BaAlF5 (barium pentafluoroaluminate) (space group P212121, #19) was studied in r2SCAN, where its powder d_eff equals 0.11 pm/V, its max. d_SHG (all polarizations parallel) equals 0.16 pm/V and its Miller's rule coefficient Δ equals 0.065 pm/V.
Within r2SCAN, CaLaNS (space group R3m, #160) is found to have a powder d_eff of 8.85 pm/V, a max. d_SHG (all polarizations parallel) of 13.3 pm/V and a Miller's rule coefficient Δ of 0.063 pm/V.
Within r2SCAN, Bi(HSeO3)(SeO3) (space group Cmc21, #36) is found to have a powder d_eff of 1.25 pm/V, a max. d_SHG (all polarizations parallel) of 2.07 pm/V and a Miller's rule coefficient Δ of 0.099 pm/V.
ordered Cd0.5Zn0.5S (space group I-42d, #122) was studied in r2SCAN, where its powder d_eff equals 11.1 pm/V, its max. d_SHG (all polarizations parallel) equals 15.1 pm/V and its Miller's rule coefficient Δ equals 0.122 pm/V.
CuBeGaSe3 (space group Cm) was studied in r2SCAN, where its powder d_eff equals 23.0 pm/V, its max. d_SHG (all polarizations parallel) equals 44.5 pm/V and its Miller's rule coefficient Δ equals 0.077 pm/V.
Within r2SCAN, La2Zr2O7 (space group Cmc21) is found to have a powder d_eff of 0.75 pm/V, a max. d_SHG (all polarizations parallel) of 1.14 pm/V and a Miller's rule coefficient Δ of 0.019 pm/V.
Within r2SCAN, half-Heusler ScNiSb is found to have a powder d_eff of 121 pm/V, a max. d_SHG (all polarizations parallel) of 166 pm/V, a n of 4.076 and a Miller's rule coefficient Δ of 0.032 pm/V.
Within r2SCAN, SrS2O6 (strontium dithionate) (space group R3, #146) is found to have a powder d_eff of 0.64 pm/V, a max. d_SHG (all polarizations parallel) of 0.90 pm/V and a Miller's rule coefficient Δ of 0.395 pm/V.
yttrium gallium sulfide (Y3GaS6) (space group Cmc21, #36) was studied in r2SCAN, where its powder d_eff equals 6.67 pm/V, its max. d_SHG (all polarizations parallel) equals 9.89 pm/V and its Miller's rule coefficient Δ equals 0.056 pm/V.
Within r2SCAN, LaZn2PN4 (space group I-42m, #121) is found to have a powder d_eff of 7.72 pm/V, a max. d_SHG (all polarizations parallel) of 10.5 pm/V and a Miller's rule coefficient Δ of 0.052 pm/V.
Within r2SCAN, strontium palladium tungsten oxide (SrPdWO6) (space group P312, #149) is found to have a powder d_eff of 3.77 pm/V, a max. d_SHG (all polarizations parallel) of 5.46 pm/V and a Miller's rule coefficient Δ of 0.052 pm/V.
strontium bismuth oxide (SrBi2O4) (space group I41, #80) was studied in r2SCAN, where its powder d_eff equals 1.72 pm/V, its max. d_SHG (all polarizations parallel) equals 4.06 pm/V and its Miller's rule coefficient Δ equals 0.038 pm/V.
Within r2SCAN, barium lutetium oxide (Ba3Lu4O9) (space group R32, #155) is found to have a powder d_eff of 0.13 pm/V, a max. d_SHG (all polarizations parallel) of 0.19 pm/V and a Miller's rule coefficient Δ of 0.005 pm/V.
Within r2SCAN, BiB3O6 (space group Pca21) is found to have a powder d_eff of 2.09 pm/V, a max. d_SHG (all polarizations parallel) of 2.72 pm/V and a Miller's rule coefficient Δ of 0.067 pm/V.
Within r2SCAN, ordered Hg0.5Zn0.5S (space group Pmn21, #31) is found to have a powder d_eff of 35.2 pm/V, a max. d_SHG (all polarizations parallel) of 54.4 pm/V and a Miller's rule coefficient Δ of 0.156 pm/V.
Within r2SCAN, SnGe4O9 (space group C2, #5) is found to have a powder d_eff of 0.82 pm/V, a max. d_SHG (all polarizations parallel) of 1.40 pm/V and a Miller's rule coefficient Δ of 0.040 pm/V.
Within r2SCAN, BaSrMgSbAs (space group Cmc21, #36) is found to have a powder d_eff of 9.51 pm/V, a max. d_SHG (all polarizations parallel) of 11.3 pm/V and a Miller's rule coefficient Δ of 0.023 pm/V.
ZnAlAsSe (space group R3m, #160) was studied in r2SCAN, where its powder d_eff equals 22.2 pm/V, its max. d_SHG (all polarizations parallel) equals 30.8 pm/V and its Miller's rule coefficient Δ equals 0.089 pm/V.
Within r2SCAN, Sr7H12Br2 (space group P-6, #174) is found to have a powder d_eff of 0.47 pm/V, a max. d_SHG (all polarizations parallel) of 0.69 pm/V and a Miller's rule coefficient Δ of 0.022 pm/V.
Within r2SCAN, sulvanite-type copper niobium sulfide is found to have a powder d_eff of 6.47 pm/V, a max. d_SHG (all polarizations parallel) of 8.84 pm/V, a n of 2.475 and a Miller's rule coefficient Δ of 0.048 pm/V.
monoclinic bismuth scandate was studied in r2SCAN, where its powder d_eff equals 0.00 pm/V and its max. d_SHG (all polarizations parallel) equals 0.00 pm/V.
MgZnS2 (space group Cm) was studied in r2SCAN, where its powder d_eff equals 2.28 pm/V, its max. d_SHG (all polarizations parallel) equals 4.49 pm/V and its Miller's rule coefficient Δ equals 0.052 pm/V.